GaPd₃La₄ (space group Pmm2, orthorhombic) was studied in r2SCAN meta-GGA, where its distance to the convex hull equals 26 meV/atom, its cohesive energy per atom equals 4.64 eV atom⁻¹, its DOS at EF equals 0.73 per eV per atom, its γ_bare equals 13.68 mJ/(mol K²) and its theoretical density equals 7.46 g/cm3.

TaCr2C (space group Cmmm) was studied in PBEsol+DMFT, where its electronic specific heat coefficient equals 12.800 mJ/(mol K²).

IrGa2 (space group Fm-3m) was studied in DFT (PBEsol), where its softest optical mode frequency at q = 0 (negative if unstable) equals 170.8 cm^-1, its direction-averaged CLTE at 300 K equals 7.843 10⁻⁶/K, its Grüneisen parameter at 300 K equals 1.504, its isobaric heat capacity at 300 K equals 73.23 J/(mol K) and its third-law entropy at 298.15 K equals 114.48 J/(mol K).

Within r2SCAN meta-GGA, FeCo2AlC (space group P4/mmm) is found to have a distance to the convex hull of 256 meV/atom, a cohesive energy per atom of 5.12 eV atom⁻¹, a DOS at EF of 0.32 per eV per atom, a γ_bare of 3.80 mJ/(mol K²) and a theoretical density of 6.82 g/cm3.

Within PBEsol+DMFT, FeRhCaP₂ (space group F222, orthorhombic) is found to have an electronic specific heat coefficient of 11.245 mJ/(mol K²).

Within r2SCAN+rVV10, harmonic, Zr3Ag4Zn2 (space group Cccm) is found to have a maximum phonon frequency (r2SCAN) of 237 cm^-1, a r2SCAN phonon entropy Sph(298 K) of 331.2 J/(mol K), a largest-magnitude imaginary frequency in the r2SCAN phonon spectrum (shown as negative, 0 if none) of 0 cm^-1, a square root of the one-axis MSD of zinc atoms at 0 K from vdW-corrected r²SCAN of 0.0446 Å, a r2SCAN Zn-projected mean phonon frequency ⟨ω⟩ of 145 cm^-1 and an average force constant of the Zn atoms from the r2SCAN meta-GGA of 88 N/m.

Within r2SCAN meta-GGA, Fe2SbS3 (space group Pm) is found to have a distance to the convex hull of 146 meV/atom, a cohesive energy per atom of 3.77 eV atom⁻¹, a DOS at EF of 0.22 per eV per atom, a γ_bare of 3.12 mJ/(mol K²), a theoretical density of 5.70 g/cm3 and an E_form (SOC) of -0.318 eV atom⁻¹.

Within r2SCAN meta-GGA, dizirconium silicide (Zr₂Si) (space group I4/mcm, tetragonal) is found to have a distance to the convex hull of 0.0 meV/atom, a cohesive energy per atom of 6.18 eV atom⁻¹, a DOS at EF of 0.44 per eV per atom, a γ_bare of 3.12 mJ/(mol K²) and a theoretical density of 6.01 g/cm3. In the lab, it shows a density of 6.04 g/cm³ (Al2Cu type).

Within r2SCAN meta-GGA, Ba5Ga6 (space group Cmmm) is found to have a distance to the convex hull of 34 meV/atom, a cohesive energy per atom of 2.96 eV atom⁻¹, a DOS at EF of 0.44 per eV per atom, a γ_bare of 11.4 mJ/(mol K²) and a theoretical density of 4.92 g/cm3.

Within r2SCAN meta-GGA, La2Pd3InGe4 (space group P-4m2) is found to have a distance to the convex hull of 20 meV/atom, a cohesive energy per atom of 4.62 eV atom⁻¹, a DOS at EF of 0.34 per eV per atom, a γ_bare of 8.1 mJ/(mol K²) and a theoretical density of 8.18 g/cm3.

Within r2SCAN meta-GGA, Ta₂Y₅O₁₂ (space group C2/m, monoclinic) is found to have a distance to the convex hull of 37 meV/atom, a cohesive energy per atom of 7.35 eV atom⁻¹, a DOS at EF of 0.06 per eV per atom, a γ_bare of 2.9 mJ/(mol K²), a theoretical density of 6.51 g/cm3 and an E_form (SOC) of -3.628 eV atom⁻¹.

Within r2SCAN meta-GGA, Mg2CoB6 (space group Pbam) is found to have a distance to the convex hull of 0.0 meV/atom, a cohesive energy per atom of 5.27 eV atom⁻¹, a DOS at EF of 0.18 per eV per atom, a γ_bare of 3.69 mJ/(mol K²) and a theoretical density of 3.66 g/cm3.